DFT results

r²SCAN gives Zn2In3 (P63/mmc) a plasma energy of 6.63 eV, an rms Fermi velocity ⟨v_F²⟩^(1/2) of 10.8 ×10⁵ m/s, a figure of merit ρ0λ of 12.7 ×10⁻¹⁶ Ω m², a ħω_p,min of 6.46 eV, a largest principal value of ωp of 6.71 eV and a resistivity scaling figure of merit ρλ for the best axis of 12.4 ×10⁻¹⁶ Ω m².

r²SCAN gives orthorhombic Y4Pt3Zn (Imm2) a plasma energy of 3.00 eV, an rms Fermi velocity ⟨v_F²⟩^(1/2) of 3.48 ×10⁵ m/s, a figure of merit ρ0λ of 20.7 ×10⁻¹⁶ Ω m², a ħω_p,min of 2.05 eV, a largest principal value of ωp of 3.41 eV and a resistivity scaling figure of merit ρλ for the best axis of 16.2 ×10⁻¹⁶ Ω m².

r²SCAN+rVV10 predicts that rhombohedral Sr2RhGe (R3m) has a plasma energy of 4.09 eV, an rms Fermi velocity ⟨v_F²⟩^(1/2) of 5.30 ×10⁵ m/s, a figure of merit ρ0λ of 16.4 ×10⁻¹⁶ Ω m², a ħω_p,min of 2.19 eV, a largest principal value of ωp of 4.76 eV and a resistivity scaling figure of merit ρλ for the best axis of 12.5 ×10⁻¹⁶ Ω m².

r²SCAN gives hexagonal Nb2FeCo3 (P6_3/mmc) a plasma energy of 1.92 eV, an rms Fermi velocity ⟨v_F²⟩^(1/2) of 1.26 ×10⁵ m/s, a figure of merit ρ0λ of 18.5 ×10⁻¹⁶ Ω m², a ħω_p,min of 1.82 eV, a largest principal value of ωp of 2.10 eV and a resistivity scaling figure of merit ρλ for the best axis of 15.2 ×10⁻¹⁶ Ω m².

r²SCAN+rVV10 predicts that hexagonal Nd5CuBi3 (P6_3/mcm) has a plasma energy of 2.78 eV, an rms Fermi velocity ⟨v_F²⟩^(1/2) of 3.16 ×10⁵ m/s, a figure of merit ρ0λ of 22.0 ×10⁻¹⁶ Ω m², a ħω_p,min of 1.62 eV, a largest principal value of ωp of 4.23 eV and a resistivity scaling figure of merit ρλ for the best axis of 9.98 ×10⁻¹⁶ Ω m².

r²SCAN predicts that orthorhombic VMo2Ir3 (Pmmm) has a plasma energy of 6.68 eV, an rms Fermi velocity ⟨v_F²⟩^(1/2) of 6.03 ×10⁵ m/s, a figure of merit ρ0λ of 7.21 ×10⁻¹⁶ Ω m², a ħω_p,min of 6.59 eV, a largest principal value of ωp of 6.79 eV and a resistivity scaling figure of merit ρλ for the best axis of 6.40 ×10⁻¹⁶ Ω m².

r²SCAN gives Hf3Rh2Ga3 (P-62m) a plasma energy of 4.20 eV, an rms Fermi velocity ⟨v_F²⟩^(1/2) of 5.01 ×10⁵ m/s, a figure of merit ρ0λ of 15.5 ×10⁻¹⁶ Ω m², a ħω_p,min of 3.17 eV, a largest principal value of ωp of 5.73 eV and a resistivity scaling figure of merit ρλ for the best axis of 9.29 ×10⁻¹⁶ Ω m².

r²SCAN gives Sr2Pt6AlP (R-3m) a plasma energy of 2.75 eV, an rms Fermi velocity ⟨v_F²⟩^(1/2) of 4.03 ×10⁵ m/s, a figure of merit ρ0λ of 30.9 ×10⁻¹⁶ Ω m², a ħω_p,min of 1.53 eV, a largest principal value of ωp of 3.20 eV and a resistivity scaling figure of merit ρλ for the best axis of 23.1 ×10⁻¹⁶ Ω m².